When GaMoNbSc (P4mm, #99) (+1% (110) biaxial strain, out-of-plane dimension fixed) is calculated with DFT (PBEsol), the density of states within about 0.2 eV of the Fermi energy is 0.687 states/eV per atom, the ⟨vF⟩ is 3.125 10⁵ m/s, the E_strain is 3.028 meV per atom and the mean in-plane stress σ∥ (positive = tensile) is 2.784 GPa.

When Ga4InZn3Ba2 (P-4m2, #115) is calculated with r2SCAN meta-GGA, the spectral reflectance R(λ) at 450 nm is 56 %, the spectral reflectance R(λ) at 550 nm is 54 %, the spectral reflectance R(λ) at 633 nm is 53 % and the spectral reflectance R(λ) at 650 nm is 52 %.

We ran HSE06 hybrid DFT on La interstitial migration in polar orthorhombic HfO2 (3+ charge state) (remark: In r2SCAN a form with the displaced host atom further from the guest, or the host further rearranged, lies up to 0.3 eV below the lowest compact form; The r2SCAN search in 96 sites also met a path whose top is at only about 2.9 eV) and found that its migration barrier along [0 0 1] is 3.32 eV.

When LaMg6Cu2 (P4/mmm) is calculated with r2SCAN meta-GGA, the modulus of the copper nuclear quadrupole coupling e²Qq/h is 10.2 MHz and the position of the highest-frequency peak in the copper NQR spectrum is 5.12 MHz.

When the hexagonal TaSi2(0001)/hexagonal CdSe(10-10) interface is calculated with r2SCAN+rVV10 (remark: this method failed a lab check: work of separation), the work of separation is 1.27 J/m².

We ran r2SCAN with spin–orbit coupling on Y3SbO3 (C2/m, #12) (remark: The undoped crystal's own electrons and holes change the coefficient by 10 μV/K or more up to 10¹⁸ per cm³ at 600 K and up to 10¹⁹ at 900 K, and the second set's often at heavier doping and lower temperature too. Those values hang on the gap, and on giving electrons and holes the same relaxation time. r2SCAN usually makes a gap too narrow. HSE06 gives these bands a gap of 0.95 eV) and found that its intrinsic conductivity normalised by the scattering time τ along the axis of highest σ at 600 K is 0.097 ×10¹⁸ per Ω m s, its intrinsic conductivity normalised by the scattering time τ along the axis of highest σ at 900 K is 1.4 ×10¹⁸ per Ω m s, its undoped electrical conductivity over relaxation time along the second principal axis at 600 K is 0.0076 ×10¹⁸ per Ω m s, its undoped electrical conductivity over relaxation time along the second principal axis at 900 K is 0.091 ×10¹⁸ per Ω m s, its σ3/τ (undoped, 600 K) is 0.0025 ×10¹⁸ per Ω m s and its σ3/τ (undoped, 900 K) is 0.032 ×10¹⁸ per Ω m s.

When the (10-10) face of InPdTb (P-62m, #189) (half a plane of InPdTb termination above In) is calculated with r2SCAN meta-GGA, the γ_surf is 1.31 J/m².

We ran r2SCAN meta-GGA on HfScSe3 (C2/m, #12) and found that its ΔEf is -1.67 eV atom⁻¹.

We ran r2SCAN+rVV10 on Ir(001) on LaGaO3(120) (remark: the interface didn't stay intact; this method failed a lab check: a work of adhesion's change between two substrates) and found that its work of separation is 1.88 J/m², its effective work of adhesion min(W_sep, 2γ_metal) is 1.88 J/m² and its Young–Dupré contact angle is 118 °.

When Y4GeAsS2 (P2/m, #10) is calculated with r2SCAN meta-GGA, the absorption cross section per unit volume of a small sphere in water from 400 to 700 nm is 14 μm²/μm³ and the absorption cross section per unit volume of a small sphere in water from 700 to 1350 nm is 12 μm²/μm³.

We ran r2SCAN meta-GGA on Sc4CTe2Se (P2/m, #10) and found that its optical dielectric constant (real part, 633 nm) is 7.1 and its ε2 at 633 nm is 6.6.

When AuMn3N (P-4m2, #115) ((110)-plane biaxial strain: +1.5%) is calculated with r2SCAN meta-GGA, the net magnetic moment μ is 0.00 μB/atom.